Simulation summary

Pd15InBi4 (P4/mmm) by MS2 → volume of the conventional unit cell 330.8 Å³, number of formula units Z 1
SnO2 (P6_222, no. 180) by rigid-ion Morse (force field) → volume of the conventional unit cell 216.3 Å³, number of formula units Z 3, volume per atom 24.03 Å³
Ce2ThN3 (P-3m1, no. 164) by DFT (r2SCAN) → volume of the conventional unit cell (Z = 1) 101.5 Å³, volume per atom 16.92 Å³
Te-I by PBE+D3(BJ) → volume of the conventional unit cell (3 atoms) 95.77 Å³, volume per atom 31.92 Å³
GeSb4SiO7(BO3)2 (P1, no. 1) by hybrid DFT (HSE06) → volume of the conventional unit cell 467.0 Å³, number of atoms in the cell 21, volume per atom 22.24 Å³
Ti9Ta3Sn3C8As3 (Pm, no. 6) by DFT (r2SCAN) → volume of the conventional unit cell (Z = 1) 365.8 Å³
CsScS2 (P6_3/mmc, no. 194) by hybrid DFT (HSE06) → volume of the conventional unit cell 206.3 Å³, number of formula units Z 2
LaGaSe2 (P21) by PET-MAD-S 1.6 (machine-learned potential) → volume of the conventional unit cell 206.5 Å³, number of formula units Z 2
SrCaSn2TeS3 (Pm) by vdW-DF2 → volume of the conventional unit cell 247.6 Å³, number of formula units Z 1, volume per atom 30.95 Å³
Au2Ag2In3Sn5 (Fmm2) by DFT (PBEsol) → volume of the conventional unit cell (48 atoms) 1163 Å³
CsYW2O8 (Pccm, no. 49) by hybrid DFT (HSE06) → volume of the conventional unit cell 398.9 Å³, number of formula units Z 2, volume per atom 16.62 Å³
TaVB4 (P6/mmm) by DFT (r2SCAN) → volume of the conventional unit cell (6 atoms) 50.94 Å³
SrTa2O6 (C2/c, no. 15) by r2SCAN+rVV10 → volume of the conventional unit cell 434.9 Å³, number of formula units Z 4
Cd3Mg3S2Se4 (P3m1, no. 156) by DFT (r2SCAN) → volume of the conventional unit cell (Z = 1) 316.0 Å³, volume per atom 26.33 Å³
AlB2-type TaB2 by DFT (PBE) → volume of the conventional unit cell (3 atoms) 27.43 Å³
K2ZnMn2O6 (C2221) by PBE+U → volume of the conventional unit cell 731.3 Å³, number of atoms in the cell 44
RbCuSe4 (P2_12_12_1, no. 19) by r2SCAN+rVV10 → volume of the conventional unit cell (24 atoms) 636.2 Å³, volume per atom 26.51 Å³
Ba3SrTi4O10 (I4/mmm, no. 139) by DFT (r2SCAN) → volume of the conventional unit cell 509.0 Å³, number of formula units Z 2
Ca2Mg2Zn15 (R-3m) by DFT (r2SCAN) → volume of the conventional unit cell (hexagonal axes, Z = 3) 936.5 Å³
Nb12O29(SeO4) (C2, no. 5) by DFT (r2SCAN) → volume of the conventional unit cell (92 atoms) 1264 Å³, volume per atom 13.74 Å³
zinc blende InSb (F-43m, no. 216) by PET-OMat-S (machine-learned potential) → volume of the conventional unit cell 292.0 Å³, number of formula units Z 4
HfZrTi2Si4 (Pm) by DFT (LDA) → volume of the conventional unit cell 123.3 Å³, number of atoms in the cell 8
NiPdMn2Co4O8 (C2/m) by DFT (PBE) → volume of the conventional unit cell 329.4 Å³, number of formula units Z 2
Al4As2Se3 (Fdd2, no. 43) by r2SCAN+rVV10 → volume of the conventional unit cell 3442 Å³, number of atoms in the cell 144